Calculated properties

Crystal	Symmetry	System	Theory	Remark	Result
Li2HfF6	P-31m	S on F's site	r2SCAN with HSE06 band edges	further charges may be stable	unpaired electron number in the q = +3 state 0.00; unpaired electron number in the q = +2 state 1; unpaired electron number in the q = +1 state 0.00; unpaired electron number in the q = 0 state 1; unpaired electron number in the q = -1 state 0.00
S3Sn2	P2_1/m, no. 11	-	r2SCAN+SOC	The undoped crystal's own electrons and holes change the coefficient by 10 μV/K or more up to 10¹⁸ per cm³ at 600 K and up to 10¹⁹ at 900 K, and the second set's often at heavier doping and lower temperature too. Those values, of which some even have their sign reversed, hang on the gap, and on giving electrons and holes the same relaxation time. r2SCAN usually makes a gap too narrow. HSE06 gives these bands a gap of 0.95 eV	intrinsic conductivity per unit relaxation time (σ/τ) at T = 600 K 0.032 ×10¹⁸ per Ω m s; intrinsic conductivity per unit relaxation time (σ/τ) at T = 900 K 0.36 ×10¹⁸ per Ω m s